Computed values

When LaPbSbO6 (P312) (at 15 GPa) is calculated with DFT-PBEsol, the lowest optical phonon at the zone centre (negative if imaginary) is -49.70 cm⁻¹, the mean electronic relative permittivity is 4.450, the long-wavelength refractive index (mean over directions) is 2.110 and the birefringence (extraordinary less ordinary index) is -0.146.

We ran DFT-r2SCAN on HfNiZn₂ (#216) and found that its lowest optical phonon at the zone centre (negative if imaginary) is 140.7 cm⁻¹.

We ran DFT-r2SCAN on Ba₃O₉Y₄ (#148) (fixed Ba₃In₄O₉ cell) and found that its lowest optical phonon at the zone centre (negative if imaginary) is -163.1 cm⁻¹, its mean electronic relative permittivity is 4.022, its long-wavelength refractive index (mean over directions) is 2.006 and its birefringence (extraordinary less ordinary index) is 0.022.

We ran rVV10 on NbPt₃S₈ (#164) and found that its lowest optical phonon at the zone centre (negative if imaginary) is -111.8 cm⁻¹.

When SSe₃TeZn₅ (#8) (biaxially strained by +2% in the (001) plane) is calculated with DFT-PBEsol, the lowest optical phonon at the zone centre (negative if imaginary) is 50.59 cm⁻¹.

We ran DFT-PBEsol on VCrPt4 (Pmmm) (+1.5% uniaxial strain along [010]) and found that its lowest optical phonon at the zone centre (negative if imaginary) is 71.04 cm⁻¹.

We ran DFT-r2SCAN on HfPd₈Zr₃ (#71) and found that its lowest optical phonon at the zone centre (negative if imaginary) is 23.65 cm⁻¹.

When C₃H₆N₈O (#14) (at 4 GPa) is calculated with PET-OMat-S+D3(BJ) (machine-learned potential), the lowest optical phonon at the zone centre (negative if imaginary) is 57.40 cm⁻¹.